When orthorhombic As1 Ba4 O1 Te1 in Cmcm, No. 63 is calculated with r²SCAN+rVV10, the imaginary part of the dielectric constant due to interband transitions at 0.5 eV is 9.6, the imaginary part of the dielectric constant due to interband transitions at 0.75 eV is 8.1, the imaginary part of the dielectric constant due to interband transitions at 1 eV is 7.3, the imaginary part of the dielectric constant due to interband transitions at 1.25 eV is 2.0, the imaginary part of the dielectric constant due to interband transitions at 1.5 eV is 1.3 and the imaginary part of the dielectric constant due to interband transitions at 2 eV is 1.0.

We ran r²SCAN+rVV10 on rhombohedral As2 Pb1 Sn2 in R-3m, No. 166 and found that its imaginary part of the dielectric constant due to interband transitions at 0.5 eV is 26, its imaginary part of the dielectric constant due to interband transitions at 0.75 eV is 26, its imaginary part of the dielectric constant due to interband transitions at 1 eV is 36, its imaginary part of the dielectric constant due to interband transitions at 1.25 eV is 57, its imaginary part of the dielectric constant due to interband transitions at 1.5 eV is 71 and its imaginary part of the dielectric constant due to interband transitions at 2 eV is 56.

We ran r²SCAN on tetragonal N3 Ti4 in I4/mmm, No. 139 and found that its imaginary part of the dielectric constant due to interband transitions at 0.5 eV is 64, its imaginary part of the dielectric constant due to interband transitions at 0.75 eV is 55, its imaginary part of the dielectric constant due to interband transitions at 1 eV is 40, its imaginary part of the dielectric constant due to interband transitions at 1.25 eV is 27, its imaginary part of the dielectric constant due to interband transitions at 1.5 eV is 29 and its imaginary part of the dielectric constant due to interband transitions at 2 eV is 17.

We ran r²SCAN on tetragonal Hf1 Mo4 Ta5 in P4/mmm, No. 123 and found that its imaginary part of the dielectric constant due to interband transitions at 3 eV is 18 and its imaginary part of the dielectric constant due to interband transitions at 5 eV is 17.

We ran r²SCAN on monoclinic Ga2 Ge1 Pt8 in C2/m, No. 12 and found that its imaginary part of the dielectric constant due to interband transitions at 3 eV is 13 and its imaginary part of the dielectric constant due to interband transitions at 5 eV is 7.7.

When orthorhombic Ga4 Ir1 Ru1 Y2 in Amm2, No. 38 is calculated with r²SCAN, the imaginary part of the dielectric constant due to interband transitions at 3 eV is 12 and the imaginary part of the dielectric constant due to interband transitions at 5 eV is 8.9.

We ran r²SCAN on Sr2Ni2Ge in C2/c and found that its imaginary part of the dielectric constant due to interband transitions at 0.5 eV is 45, its imaginary part of the dielectric constant due to interband transitions at 0.75 eV is 32, its imaginary part of the dielectric constant due to interband transitions at 1 eV is 26, its imaginary part of the dielectric constant due to interband transitions at 1.25 eV is 20, its imaginary part of the dielectric constant due to interband transitions at 1.5 eV is 19 and its imaginary part of the dielectric constant due to interband transitions at 2 eV is 14.

When orthorhombic Mg6 Ni1 Pt5 in Cmmm, No. 65 is calculated with r²SCAN, the imaginary part of the dielectric constant due to interband transitions at 0.5 eV is 15, the imaginary part of the dielectric constant due to interband transitions at 0.75 eV is 20, the imaginary part of the dielectric constant due to interband transitions at 1 eV is 24, the imaginary part of the dielectric constant due to interband transitions at 1.25 eV is 24, the imaginary part of the dielectric constant due to interband transitions at 1.5 eV is 23 and the imaginary part of the dielectric constant due to interband transitions at 2 eV is 16.

We ran r²SCAN on cubic Ni2 Si1 Zn1 in Fm-3m, No. 225 and found that its imaginary part of the dielectric constant due to interband transitions at 0.5 eV is 1.6, its imaginary part of the dielectric constant due to interband transitions at 0.75 eV is 0.87, its imaginary part of the dielectric constant due to interband transitions at 1 eV is 1.0, its imaginary part of the dielectric constant due to interband transitions at 1.25 eV is 2.9, its imaginary part of the dielectric constant due to interband transitions at 1.5 eV is 4.2 and its imaginary part of the dielectric constant due to interband transitions at 2 eV is 6.4.

When trigonal N2 Ti3 in P-3m1, No. 164 is calculated with r²SCAN, the imaginary part of the dielectric constant due to interband transitions at 3 eV is 9.9 and the imaginary part of the dielectric constant due to interband transitions at 5 eV is 5.8.

When In2SnBi in P4/mmm is calculated with r²SCAN+rVV10, the imaginary part of the dielectric constant due to interband transitions at 3 eV is 12 and the imaginary part of the dielectric constant due to interband transitions at 5 eV is 1.8.

We ran r²SCAN on hexagonal Cu1 Ta2 V3 in P6_3/mmc, No. 194 and found that its imaginary part of the dielectric constant due to interband transitions at 0.5 eV is 130, its imaginary part of the dielectric constant due to interband transitions at 0.75 eV is 69, its imaginary part of the dielectric constant due to interband transitions at 1 eV is 57, its imaginary part of the dielectric constant due to interband transitions at 1.25 eV is 42, its imaginary part of the dielectric constant due to interband transitions at 1.5 eV is 29 and its imaginary part of the dielectric constant due to interband transitions at 2 eV is 23.